DFT results

DFT (r2SCAN) gives Co5Al4Ge (space group P4/mmm) a net magnetic moment of 0.00 μB/formula unit. DFT (r2SCAN) gives PdSn4 (space group Ccce) a net magnetic moment of 0.00 μB/formula unit. r2SCAN+U gives CrNb2O6 (space group C2/c) a net magnetic moment of 0.00 μB/formula unit. r2SCAN+rVV10 gives SrAl(HAsO4)(AsO4)·2H2O (space group P2_1) a net magnetic moment of 0.00 μB/formula unit.